Gd2 O9 W2 in P-1 was studied in r²SCAN, where its mean Bader basin volume (Gd) equals 14.1 Å³, its mean Bader basin volume (W) equals 9.4 Å³ and its mean Bader basin volume (O) equals 13.0 Å³.

Within r²SCAN+rVV10, Cs1 S3 in P-1 is found to have a mean Bader basin volume (Cs) of 37.0 Å³ and a mean Bader basin volume (S) of 27.9 Å³.

C9H11FN6O2 in P-1 was studied in r²SCAN+rVV10, where its mean Bader basin volume (C) equals 7.6 Å³, its mean Bader basin volume (H) equals 4.5 Å³, its mean Bader basin volume (O) equals 16.8 Å³, its mean Bader basin volume (N) equals 14.7 Å³ and its mean Bader basin volume (F) equals 16.0 Å³.

Within r²SCAN, Bi2 Hf6 Pd1 in P-62m is found to have a mean Bader basin volume (Hf) of 18.5 Å³, a mean Bader basin volume (Pd) of 24.6 Å³ and a mean Bader basin volume (Bi) of 30.7 Å³.

Within r²SCAN, B3 C2 Nb4 in Cmcm is found to have a mean Bader basin volume (Nb) of 11.6 Å³, a mean Bader basin volume (B) of 8.8 Å³ and a mean Bader basin volume (C) of 11.6 Å³.

Within r²SCAN+rVV10, C12H9Cl2CuN3S in Cc is found to have a mean Bader basin volume (Cu) of 12.1 Å³, a mean Bader basin volume (C) of 10.0 Å³, a mean Bader basin volume (N) of 12.6 Å³, a mean Bader basin volume (H) of 5.8 Å³, a mean Bader basin volume (S) of 19.9 Å³ and a mean Bader basin volume (Cl) of 31.1 Å³.

Within r²SCAN+rVV10, Cl6 Eu1 Li1 Tl2 in P21/c is found to have a mean Bader basin volume (Li) of 3.7 Å³, a mean Bader basin volume (Tl) of 30.7 Å³, a mean Bader basin volume (Eu) of 16.7 Å³ and a mean Bader basin volume (Cl) of 30.7 Å³.

Within r²SCAN+rVV10, La4 Se3 Zn1 in I4/mmm is found to have a mean Bader basin volume (La) of 24.3 Å³, a mean Bader basin volume (Zn) of 33.2 Å³ and a mean Bader basin volume (Se) of 32.8 Å³.

Ag3 Mg2 Zn4 in C2/m was studied in r²SCAN, where its mean Bader basin volume (Mg) equals 5.9 Å³, its mean Bader basin volume (Ag) equals 21.5 Å³ and its mean Bader basin volume (Zn) equals 17.2 Å³.

Al2 Fe1 Ru1 in P4/mmm was studied in r²SCAN, where its mean Bader basin volume (Fe) equals 16.4 Å³, its mean Bader basin volume (Ru) equals 23.4 Å³ and its mean Bader basin volume (Al) equals 5.8 Å³.

Within r²SCAN+rVV10, PtBi3 in P21/m is found to have a mean Bader basin volume (Pt) of 23.2 Å³ and a mean Bader basin volume (Bi) of 29.3 Å³.

Within r²SCAN+rVV10, CdI2-type silicon disulfide is found to have a mean Bader basin volume (Si) of 5.3 Å³ and a mean Bader basin volume (S) of 24.8 Å³.

Within r²SCAN, Cs1 F6 Rb2 Y1 in C2/m is found to have a mean Bader basin volume (Cs) of 36.8 Å³, a mean Bader basin volume (Rb) of 28.4 Å³, a mean Bader basin volume (Y) of 12.3 Å³ and a mean Bader basin volume (F) of 19.0 Å³.

Ga1 La4 Mg1 Zn2 in R-3m was studied in r²SCAN, where its mean Bader basin volume (La) equals 27.1 Å³, its mean Bader basin volume (Mg) equals 22.1 Å³, its mean Bader basin volume (Zn) equals 30.1 Å³ and its mean Bader basin volume (Ga) equals 31.5 Å³.

Cr1 Fe2 Pt8 in C2/m was studied in r²SCAN, where its mean Bader basin volume (Cr) equals 9.6 Å³, its mean Bader basin volume (Fe) equals 9.6 Å³ and its mean Bader basin volume (Pt) equals 16.7 Å³.

B3 Ce2 Co7 in P6/mmm was studied in r²SCAN, where its mean Bader basin volume (Ce) equals 17.3 Å³, its mean Bader basin volume (Co) equals 11.6 Å³ and its mean Bader basin volume (B) equals 8.1 Å³.

Within r²SCAN+U, Br8 Ge2 Na1 Pu1 in P-1 is found to have a mean Bader basin volume (Na) of 9.9 Å³, a mean Bader basin volume (Pu) of 21.8 Å³, a mean Bader basin volume (Ge) of 19.9 Å³ and a mean Bader basin volume (Br) of 40.1 Å³.

Na5PaO5 in C2/m was studied in r²SCAN, where its mean Bader basin volume (Na) equals 9.0 Å³, its mean Bader basin volume (Pa) equals 16.1 Å³ and its mean Bader basin volume (O) equals 18.9 Å³.

Within r²SCAN+rVV10, ordered InI0.75Br0.25 in P2/c is found to have a mean Bader basin volume (In) of 29.4 Å³, a mean Bader basin volume (I) of 44.9 Å³ and a mean Bader basin volume (Br) of 35.6 Å³.

Within r²SCAN, cubic perovskite barium cerate is found to have a mean Bader basin volume (Ba) of 25.7 Å³, a mean Bader basin volume (Ce) of 15.0 Å³ and a mean Bader basin volume (O) of 15.7 Å³.

Within r²SCAN, Al1 Cu3 Pd4 in I4/mmm is found to have a mean Bader basin volume (Pd) of 16.9 Å³, a mean Bader basin volume (Cu) of 11.0 Å³ and a mean Bader basin volume (Al) of 6.0 Å³.

Within r²SCAN+rVV10, S3 Sn1 Tl4 in P4/ncc is found to have a mean Bader basin volume (Tl) of 28.4 Å³, a mean Bader basin volume (Sn) of 23.7 Å³ and a mean Bader basin volume (S) of 26.6 Å³.

Rh1 Sc5 Zn4 in P4/mmm was studied in r²SCAN, where its mean Bader basin volume (Sc) equals 11.8 Å³, its mean Bader basin volume (Rh) equals 25.4 Å³ and its mean Bader basin volume (Zn) equals 24.1 Å³.

Within r²SCAN+rVV10, Mn1 Ra3 S6 Th1 in R-3c is found to have a mean Bader basin volume (Ra) of 30.2 Å³, a mean Bader basin volume (Mn) of 11.7 Å³, a mean Bader basin volume (Th) of 22.1 Å³ and a mean Bader basin volume (S) of 30.6 Å³.